With r²SCAN, we obtain for ZnNi6Zr2 (C2/m) a bulk elastic modulus of 183 GPa.
Calculations on barium sulphide (Pm-3m) with r2SCAN + spin-orbit coupling yield a SOC-induced valence-band spin splitting of 0.00 meV, a valence-band linear Rashba/Dresselhaus spin-splitting coefficient of 0.00 eV Å, a conduction band spin-splitting energy of 0.00 meV and a SOC-induced spin-splitting parameter α (conduction band) of 0.00 eV Å.
Calculations on AlNiHf4 (I422) with LAK yield a density of states within about 0.4 eV of the Fermi energy of 1.006 states/eV per atom.
With DD-r2SCANH, we obtain for MgAg2Cl2I2 (I4/mmm) (at 1.5 GPa) a computed smallest valence-to-conduction band gap at the same k-point of 4.000 eV.
With r2SCAN + spin-orbit coupling, we obtain for conduction electrons in ThSiSe (I4/mmm) (remark: The undoped crystal's own electrons and holes change the coefficient by 10 μV/K or more up to 10²⁰ per cm³ at 300 K, up to 10²¹ at 600 K and up to 10²¹ at 900 K, and the second set's often at heavier doping and lower temperature too. Those values, of which some even have their sign reversed, hang on the overlap, and on giving electrons and holes the same relaxation time. r2SCAN can close a real gap. HSE06 gives these bands no gap) a Seebeck coefficient at 300 K and a carrier concentration of 1e+20 cm⁻³ of 25 uV/K and a Seebeck coefficient at 300 K and a carrier concentration of 1e+21 cm⁻³ of -58 uV/K.
With r²SCAN, we obtain for Zn2GdBaGe2 (P63/mmc) a shear modulus of 45.4 GPa and an elastic modulus (E) of 110 GPa.
Calculations on an Au4Cr(101) slab (I4/m) (Au termination above Au and Cr) with r²SCAN yield an outward relaxation of surface Au atoms relative to the slab center of -0.14 Å.
With r2SCAN+rVV10, we obtain for HfDy3Tl3S8 (R-3m) (remark: 4f levels left out) a computed minimum direct band gap of 1.34 eV, a computed Eg^SOC of 1.30 eV and a computed minimum direct band gap with spin-orbit coupling of 1.30 eV.
Calculations on TmNaS2 (R-3m) (at 300 K) with r²SCAN yield a median heat-carrier MFP of 20 nm, a median vg of heat-carrying phonons of 2.3 km s⁻¹ and a median τph (heat carriers) of 9.4 ps.
With PBEsol, we obtain for HgCu2SiSeTe3 (Cm) (-1.2% uniaxial strain along [100]) a lowest optical-branch frequency at the BZ center (negative for an imaginary mode) of 33.66 cm⁻¹.
With r2SCAN+U+rVV10 shifted to the HSE06 gap, we obtain for MnCdKCl6 (C2/c) a computed E_onset − Eg of 0.07 eV, a direct-transition absorption onset at α = 10 × 10⁴ cm⁻¹ of 3.47 eV, a direct absorption coefficient at 589 nm of 2.0 per μm and an ideal solar conversion efficiency of a 0.5 micron thick PV cell without phonon-assisted absorption of 14.8 %.
With BEEF-vdW, we obtain for the neutral O vacancy (V_O) (site 4 of 7) in Ta2ThO7 (P-1) (40-atom cell) (remark: doubtful: the moment doesn't fit the electron count, so bands are partly filled on this k-mesh) a total spin moment ms of the cell of 0.667 μ_B and a largest on-site spin moment of 0.125 μ_B.
Calculations on InCuNiTi (F-43m) with rSCAN yield a formation energy from the elements of -0.29 eV/atom.
With r²SCAN, we obtain for BaCu2GeS4 (P3121) a Ba 5p orbital occupancy per atom of 6.0, a centroid of the occupied Ba 5p PDOS (E_VBM = 0) of -12.68 eV, a Cu 3d orbital occupancy per atom of 9.8, a centroid of the occupied Cu 3d PDOS (E_VBM = 0) of -1.71 eV, a Ge 4s orbital occupancy per atom of 1.2 and a centroid of the occupied Ge 4s PDOS (E_VBM = 0) of -10.72 eV.
With r2SCAN+U+rVV10, we obtain for the (10-11) surface of Rb3W2Cl9 (P63/mmc) (ending in Cl over Rb) an ESS − EV (filled surface states) of 0.32 eV, an onset of empty surface states below the bulk CB edge of 0.24 eV and a mean of the two principal surface stresses (tension positive) of -0.1 N/m.
Calculations on S at the O position (S_O) in AuAsO4 (C2/c) (site 8f at 0.02 0.23 0.07, in equilibrium with the phases into which the crystal would decompose) with r2SCAN with HSE06 band edges yield a midgap formation energy of 4.94 eV.